Simulation summary

We ran HSE06 hybrid DFT on Mg on Cu's site in Cu2HgSnTe2Se2 [C2] and found that its charge-state transition level (+1/0) referenced to the VBM is 0.37 eV and its charge-state transition level (+1/0) under the CBM is 0.00 eV.
When N on O's site next to interstitial Cu in monoclinic HfO2 [P21/c] is calculated with PBE0 (remark: the host may rearrange around N_O–Cu_i(+6); N_O–Cu_i(+6) may not be converged; N_O–Cu_i(+5) may not be converged), the charge-state transition level (+6/+5) referenced to the VBM is 1.17 eV.
We ran r2SCAN with HSE06 band edges on a vacancy on the oxygen sublattice in triclinic GaBi25O39 [P1] (Wyckoff site 1a, x = 0.97, y = 0.59, z = 0.1) (remark: further charges may be stable) and found that its charge-state transition level (+2/0) referenced to the VBM is 2.62 eV and its charge-state transition level (+2/0) under the CBM is 0.80 eV.
When a magnesium substitutional on indium in rhombohedral InZnAsTe [R3m] is calculated with r2SCAN+rVV10 with HSE06 band edges, the charge-state transition level (0/−1) referenced to the VBM is 0.04 eV and the charge-state transition level (0/−1) under the CBM is 0.98 eV.
When a terbium substitutional on niobium in monoclinic NbAlO4 is calculated with HSE06 hybrid DFT (remark: 4f levels left out), the charge-state transition level (0/−1) referenced to the VBM is 2.50 eV, the charge-state transition level (0/−1) under the CBM is 2.17 eV, the charge-state transition level (−1/−2) referenced to the VBM is 2.61 eV and the charge-state transition level (−1/−2) under the CBM is 2.06 eV.
When a fluorine substitutional on tellurium in monoclinic In3BiTe6 [P21/m] (atomic position 2e: 0.21, 0.25, 0.57) is calculated with r2SCAN+rVV10 with HSE06 band edges (remark: further charges may be stable), the charge-state transition level (+1/−1) referenced to the VBM is 0.22 eV and the charge-state transition level (+1/−1) under the CBM is 0.02 eV.
When a vacancy on the arsenic sublattice in orthorhombic SnCdAsP [I212121] is calculated with r2SCAN+rVV10 with HSE06 band edges, the charge-state transition level (0/−1) referenced to the VBM is 0.30 eV and the charge-state transition level (0/−1) under the CBM is 0.45 eV.
When a potassium substitutional on barium in orthorhombic Y2BaO4 [Pnma] is calculated with HSE06 hybrid DFT, the charge-state transition level (+1/−1) referenced to the VBM is 0.62 eV and the charge-state transition level (+1/−1) under the CBM is 4.22 eV.